Y2Rh3IrGe4 (P-4m2); DFT-r2SCAN; stiffness matrix element C11: 238 GPa; stiffness matrix element C12: 113 GPa; stiffness matrix element C13: 103 GPa; stiffness matrix element C33: 236 GPa; stiffness matrix element C44: 73.0 GPa; stiffness matrix element C66: 104 GPa
TaZr2TiN4 (Pmm2); DFT-PBEsol (remark: without LO-TO splitting); ω_max(Γ): 680 1/cm